{"compound": "maricite NaNiPO4", "method": "r²SCAN", "mass per unit volume [g/cc]": 4.02, "signed distance to the hull of all other phases (positive above) [meV/atom]": 9, "cohesive energy of the solid [eV atom⁻¹]": 5.03}
{"compound": "LiSr2AuSb2", "space_group": "P-6m2", "method": "LDA", "mass per unit volume [g/cc]": 6.60, "total DOS at the Fermi energy [per eV per atom]": 0.01}
{"compound": "hexagonal N2 W1 Zn1", "space_group": "P-6m2", "method": "B3LYP", "mass per unit volume [g/cc]": 9.78}
{"compound": "monoclinic Co5 Fe4 Ge3 O16", "space_group": "C2", "method": "r²SCAN", "mass per unit volume [g/cc]": 5.67, "cohesive energy of the solid [eV atom⁻¹]": 5.04}
{"compound": "monoclinic Ho2 Mg1 O4", "space_group": "C2/m", "method": "r²SCAN", "mass per unit volume [g/cc]": 7.36}
{"compound": "Li2GeTeO6", "space_group": "P-31c", "method": "r²SCAN", "mass per unit volume [g/cc]": 4.93, "cohesive energy of the solid [eV atom⁻¹]": 4.37}
{"compound": "Ta2AuBe3", "space_group": "P63/mmc", "method": "r²SCAN", "mass per unit volume [g/cc]": 12.68, "cohesive energy of the solid [eV atom⁻¹]": 5.33, "total DOS at the Fermi energy [per eV per atom]": 0.62}
{"compound": "tetragonal ordered Rb0.4K1.6O", "space_group": "I4/m", "method": "r²SCAN", "mass per unit volume [g/cc]": 2.79, "signed distance to the hull of all other phases (positive above) [meV/atom]": 5, "cohesive energy of the solid [eV atom⁻¹]": 2.64}